VF4 (Pbam) by r²SCAN+U+rVV10 => magnetic moment per formula unit 1.0 μB
CsBr2F (P-6m2) by r²SCAN+rVV10 => total magnetic moment 0.00 μB/formula unit
Fe5B2 (Cmmm) by SOGGA => magnetic moment per formula unit 10.73 μB
La3NI3 (P-31m) by r²SCAN+rVV10 => net magnetic moment 1.00 μB/formula unit
SrInAlO4 (P1) by DFT (r2SCAN) => magnetic moment 0.00 μB per formula unit
Sc3AsSe (P4/nmm) by DFT (r2SCAN) (remark: the magnetic order is undecided) => net moment 0.43 μB/formula unit
RhNiAl (P3m1) by DFT (LDA) (remark: doubtful) => total magnetic moment 0.00 μB/formula unit
Cs2V5O13 (I4mm) by DFT (r2SCAN) => net moment 0.00 μB/formula unit
Co2Pd2Si (Cmmm) by DFT (r2SCAN) (remark: another spin order may be lower) => total spin moment per formula unit 3.34 μB
VPd5Al (P4/mmm) by DFT (r2SCAN) => total magnetic moment per formula unit 0.00 μB
CIPS (CuInP2S6) (Cc) by DFT (r2SCAN) => net moment 0.00 μB per formula unit
V2CrIr9 (P4/mmm) by DFT (LDA) => net magnetic moment 1.41 μB/formula unit